Calculated properties

Crystal & Space group & Method & Result \\
\hline
orthorhombic Ca$_4$Te$_3$Se & Cmmm & r²SCAN+rVV10 & B/G 1.50; speed of sound (longitudinal) 4.43 km s⁻¹; S-wave velocity V$_S$ 2.63 km s⁻¹; average acoustic velocity 2.91 km s⁻¹; Debye temperature (Θ$_D$) 278 K; glass limit of κ$_{lat}$ 0.55 W/(m·K) \\
MnScTiO5 & P21/c & r²SCAN+U & average volume per atom 12.1 Å³/atom \\